Simulation summary

crystal & space group & theory & result \\
\hline
Sr2Au7Zn & P-4m2 & r²SCAN & hyperbolic window width 0.00 eV; mean interband ε″ (800–2500 nm) 34 \\
monoclinic BiVO4 (11-1) grown on orthorhombic YCuS2 (100) & - & r2SCAN+rVV10 with HSE06 band edges & valence band offset ΔE_v (positive if lower in the substrate) -2.47 eV; conduction band offset ΔE_c (positive if lower in the substrate) -1.98 eV \\